First-principles data

compound & symmetry & system & method & remark & surface formation energy [J m⁻²] \\
\hline
Sc2InN & Cmcm & (001) surface, 11.2 Å film & HSE & doubtful: it includes the strain energy of another functional's geometry & 1.04 \\
diyttrium carbide electride & - & (11$\bar{2}$0) face, film 10.7 angstroms in thickness & DFT-LDA & - & 1.44 \\